Benchmark for SrUO4 (R-3m)

Formation energy. Calculations give -3.498 eV/atom with r²SCAN+rVV10, -3.451 eV/atom with r²SCAN, -3.345 eV/atom with HSE06, -3.253 eV/atom with PBEsol, -3.148 eV/atom with N12, -3.186 eV/atom with PBE and -3.226 eV/atom with BEEF-vdW. Measurements give -1989.6 kJ/mol, or -3.4368 eV/atom (formation enthalpy, α, 298.15 K, solution calorimetry), -469.6 kcal/mol, or -3.394 eV/atom (formation enthalpy, α, 298 K, solution calorimetry) and -1990.3 kJ/mol, or -3.438 eV/atom (formation enthalpy, α, 298.15 K, solution calorimetry).

Lattice constant a. Calculations give 3.921 Å with r²SCAN, 3.912 Å with HSE06 and 3.891 Å with PBEsol. Experiment gives 3.99 Å.

Lattice constant c. Calculations give 18.38 Å with HSE06, 18.47 Å with PBEsol and 18.55 Å with r²SCAN. In the lab it is 18.37 Å.